Computed values

We ran r2SCAN meta-GGA on Al8Fe9Nd2 in R-3m, No. 166 and found that its cell volume V (hexagonal axes) is 855.0 Å³, its number of atoms in the cell is 57 and its volume per atom is 15.00 Å³.

We ran DFT-LDA on Sn2GeSiTe8 in P-42m and found that its unit cell volume is 368.3 Å³, its number of formula units Z is 1 and its volume per atom is 30.70 Å³.

We ran DFT (PBEsol) on AlIrY in Pnma, No. 62 and found that its volume of the unit cell is 224.4 Å³ and its number of formula units Z is 4.

We ran MACE-MPA-0+D3(BJ) (machine-learned potential) on Bi2Te2Se in P2/m, No. 10 and found that its cell volume V is 323.1 Å³ and its number of atoms in the cell is 10.

When AuPd5P in P4/mmm, No. 123 is calculated with SCAN, the cell volume is 105.7 Å³ and the number of atoms in the cell is 7.

When TcIn26P26Se in F-43m is calculated with r2SCAN+rVV10, the cell volume V (Z = 4) is 5484 Å³.

We ran r2SCAN meta-GGA on Sn3PdPt2LaCa2 in Amm2, No. 38 and found that its volume of the unit cell (18 atoms) is 409.4 Å³.

We ran DFT (PBEsol) on CsHSe3 in P21, No. 4 and found that its unit cell volume (Z = 2) is 299.8 Å³ and its volume per atom is 29.98 Å³.

When Na12Co4NbO28C4P3 in P1, No. 1 is calculated with r2SCAN+U, the cell volume V (52 atoms) is 616.7 Å³ and the volume per atom is 11.86 Å³.

When Al4CdZnO8 in C2/m, No. 12 is calculated with r2SCAN+D3(BJ), the volume of the unit cell is 278.0 Å³, the number of formula units Z is 2 and the volume per atom is 9.930 Å³.

When LiCuZn2Ga2Si6S6 in C2/m is calculated with r2SCAN+rVV10, the volume of the unit cell is 1410 Å³ and the number of formula units Z is 4.

We ran DFT (PBEsol) on RuLaSi3 in I4mm, No. 107 and found that its unit cell volume is 177.0 Å³ and its number of atoms in the cell is 10.

When NbTl2CsTe3Se in Cm, No. 8 is calculated with r2SCAN meta-GGA, the unit cell volume (16 atoms) is 624.8 Å³ and the volume per atom is 39.05 Å³.

When Hf2C in Fd-3m, No. 227 is calculated with r2SCAN meta-GGA, the cell volume V is 790.1 Å³ and the number of formula units Z is 16.

When GeAs4Te5 in P3m1, No. 156 is calculated with r2SCAN+rVV10, the cell volume is 275.9 Å³ and the number of atoms in the cell is 10.

When NbTaSb2 in Imm2, No. 44 is calculated with DFT (PBE), the unit cell volume is 171.3 Å³, the number of atoms in the cell is 8 and the volume per atom is 21.42 Å³.

We ran MACE-MPA-0 (machine-learned potential) on Al2BP3 in P3m1, No. 156 and found that its cell volume V (Z = 1) is 107.1 Å³.

When AuV6Si in Pm-3, No. 200 is calculated with MACE-MPA-0 (machine-learned potential), the unit-cell volume is 109.6 Å³ and the number of atoms in the cell is 8.

When HYO2 in Pmn21, No. 31 is calculated with PET-OMAD-S (machine-learned potential), the unit cell volume is 89.91 Å³ and the number of formula units Z is 2.

We ran DFT-LDA on LaAg2Si2 in I4/mmm and found that its volume of the conventional unit cell (10 atoms) is 186.1 Å³.

When rubidium hexafluoroantimonate in Fm-3m, No. 225 is calculated with PET-MAD-S 1.6 (machine-learned potential), the conventional cell volume is 816.7 Å³ and the number of formula units Z is 4.

We ran r2SCAN+rVV10 on MgCaS2 in Fd-3m, No. 227 and found that its cell volume is 1284 Å³, its number of formula units Z is 16 and its volume per atom is 20.06 Å³.

We ran DFT (PBEsol) on HfTiPt3Ni3 in Fmmm and found that its volume of the unit cell (64 atoms) is 873.1 Å³.

When CrP4 in C2/c is calculated with LAK, the unit cell volume is 331.8 Å³ and the number of formula units Z is 4.

We ran OFR2 on Ti2ZrHfN4 in Pmm2, No. 25 and found that its cell volume V is 84.63 Å³, its number of formula units Z is 1 and its volume per atom is 10.58 Å³.

We ran DFT (PBEsol) on cadmium gallium telluride in P-42m, No. 111 and found that its unit cell volume is 220.6 Å³ and its number of atoms in the cell is 7.

We ran r2SCAN meta-GGA on LuSmP2 in R-3m, No. 166 and found that its cell volume V (hexagonal axes) is 273.0 Å³ and its number of atoms in the cell is 12.

When NbPbSr2O6 in Fm-3m, No. 225 is calculated with r2SCAN meta-GGA, the conventional cell volume (Z = 4) is 602.2 Å³.

We ran PET-OMat-S+D3(BJ) (machine-learned potential) on Zn2Cd3S4Te in R3m, No. 160 and found that its cell volume V (hexagonal axes) is 736.8 Å³ and its number of formula units Z is 3.

When FePt3 in I4/mmm is calculated with DFT (PBEsol) (remark: not the ground state), the unit-cell volume (8 atoms) is 114.7 Å³.

We ran DFT (PBEsol) on AlScLu2O6 in P4/mmm, No. 123 and found that its volume of the conventional unit cell is 110.2 Å³, its number of formula units Z is 1 and its volume per atom is 11.02 Å³.

When Si3Ge2Sn in P3m1, No. 156 is calculated with DFT (PBE), the cell volume is 146.1 Å³ and the number of formula units Z is 1.